First-principles data

1. Ag9Ge2O8I (C2/m): r2SCAN meta-GGA field gradient Vzz (Ge) -1.74 ×10²¹ V/m², field gradient's asymmetry (Ge) 0.70, quadrupole coupling size (Ge) 8.27 MHz, highest NQR line (Ge) 1.32 MHz, field gradient Vzz (I) -7.04 ×10²¹ V/m², field gradient's asymmetry (I) 0.86
2. Ag2CsHfRbSe4 (#3): r2SCAN+rVV10 electron density of states mass 0.36 m_e, effective density of conduction states at 300 K 5.4e+18 per cm³, distance to the next conduction band 0.72 eV, hole mass 0.88 m_e, hole density of states mass 2.4 m_e, effective density of valence states at 300 K 9e+19 per cm³